| Formula | Space group | Theory | Remark | Result |
|---|---|---|---|---|
| half-Heusler TiCoAs | F-43m | r²SCAN | - | conventional cell volume 172.4 Å³; number of atoms in the cell 12; volume per atom 14.37 Å³ |
| Ga3B3As4Bi2 | P3m1 | r²SCAN | - | conventional cell volume 247.3 Å³; number of formula units Z 1; volume per atom 20.61 Å³ |
| LiSn | P2/m | PET-MAD-S 1.6 (machine-learned potential) | - | conventional cell volume 123.7 Å³; number of atoms in the cell 6 |
| CaBiS2Br | C2/m | HSE | - | conventional cell volume 556.8 Å³; number of atoms in the cell 20 |
| dolomite-type BaTi(BO3)2 | R-3 | r²SCAN | - | conventional cell volume (hexagonal axes, 30 atoms) 360.9 Å³; volume per atom 12.03 Å³ |
| CsKSe | F-43m | r2SCAN+rVV10 | - | conventional cell volume 522.7 Å³; number of atoms in the cell 12 |
| Hg4SeTe3 | P3m1 | Stillinger-Weber (force field) | - | conventional cell volume 258.0 Å³; number of formula units Z 1 |
| B2 CoSi | - | N12 | - | conventional cell volume 21.50 Å³; number of atoms in the cell 2 |
| PbSiP2 | P3m1 | PBE+D3(BJ) | - | conventional cell volume 101.6 Å³; number of atoms in the cell 4 |
| Sr3P2 | Pnma | r²SCAN | - | conventional cell volume 607.4 Å³; number of formula units Z 4 |
| alpha-GaPO4 | - | PET-OMat-S+D3(BJ) (machine-learned potential) | - | conventional cell volume 232.6 Å³; number of atoms in the cell 18 |
| RbPaCl5 | C2/c | r2SCAN+rVV10 | - | conventional cell volume 879.8 Å³; number of atoms in the cell 28 |
| CaIn2S4 | Cccm | r²SCAN | - | conventional cell volume (Z = 4) 685.2 Å³; volume per atom 24.47 Å³ |
| TaIrRhAl | R3m | GGA-PBEsol | - | conventional cell volume (hexagonal axes, Z = 3) 178.4 Å³; volume per atom 14.87 Å³ |
| Ag2MnCl4 | I-42m | r2SCAN+U+rVV10 | - | conventional cell volume (14 atoms) 357.6 Å³ |
| Sn2SeO5 | P-421c | r²SCAN | - | conventional cell volume 1146 Å³; number of atoms in the cell 64 |
| V6Cr5Al | Immm | r²SCAN | - | conventional cell volume 310.1 Å³; number of atoms in the cell 24; volume per atom 12.92 Å³ |
| CaBaZr2O6 | P4mm | SevenNet-l3i5 (machine-learned potential) | - | conventional cell volume 150.9 Å³; number of formula units Z 1 |
| CdBiO2F | P2_1/m | r2SCAN+D3(BJ) | - | conventional cell volume 160.2 Å³; number of atoms in the cell 10 |
| SrCaPd2Al6 | Amm2 | r2SCAN+rVV10 | - | conventional cell volume (20 atoms) 402.4 Å³; volume per atom 20.12 Å³ |
| ZrPtGe | F-43m | SCAN | - | conventional cell volume (12 atoms) 229.7 Å³ |
| C22H40N14S4 | P-1 | r2SCAN+rVV10 | - | conventional cell volume (80 atoms) 758.4 Å³ |
| CuGe3As4 | Pmn2_1 | PET-OMat-S (machine-learned potential) | - | conventional cell volume (Z = 2) 379.9 Å³; volume per atom 23.74 Å³ |
| IrRh5Co4 | Cmmm | PET-OMat-S (machine-learned potential) | not the ground state | conventional cell volume 256.5 Å³; number of atoms in the cell 20; volume per atom 12.82 Å³ |